First-principles data

Compound & Space group & Method & Remark & Result \\
\hline
LiFe6SnGe3 & R3m & MS2 & another spin order may be lower & total spin moment 9.08 μB per formula unit \\
AlCoInSe$_{4}$ & #82 & PBEsol & another spin order may be lower & total spin moment per formula unit 3.00 μB \\
BaCrMg$_{3}$O$_{12}$P$_{2}$ & #147 & r²SCAN+rVV10 & - & total magnetization 0.00 μB per formula unit \\
Ba3Fe3N5 & P-1 & r2SCAN & - & total magnetization per formula unit 0.00 μB \\
AlF$_{4}$Tl$_{2}$ & #139 & r2SCAN & - & magnetic moment per formula unit 0.00 μB \\
Cl$_{4}$GeMn & #12 & rVV10 & other calculations of this phase find no net moment & magnetic moment 5.00 μB per formula unit \\
ClF$_{5}$KRe & #107 & r2SCAN & another spin order may be lower & net magnetic moment 2.0 μB/formula unit \\
B$_{6}$CaMn$_{2}$ & #71 & PBE & - & magnetic moment 0.00 μB per formula unit \\